[r²SCAN] AuMg6Li2 (P-3m1, no. 164): computed band gap with spin-orbit coupling = 0.00 eV
[HSE] In3.5Ga3.5Te10 (R32, no. 155), random solid solution: computed band gap with spin-orbit coupling = 1.64 eV, computed least direct gap = 1.73 eV, computed gap bowing = -0.02 eV
[HSE] Sr0.75Ca0.25Ta2O6 (Pnma, no. 62), random solid solution: computed band gap with spin-orbit coupling = 4.91 eV, computed gap bowing = -0.01 eV
[r²SCAN] Sn3Zr10Sb3 (P-62m, no. 189): computed band gap with spin-orbit coupling = 0.00 eV